Calculated properties

1. Mg3ZnO4 (Imm2): DFT-PBEsol volume of the unit cell (16 atoms) 178.0 Å³